First-principles data

rhombohedral BiSbS3 (R3m), neutral vacant S site, in the sulfur-rich limit by r2SCAN+rVV10 -> formation energy E_f 1.32 eV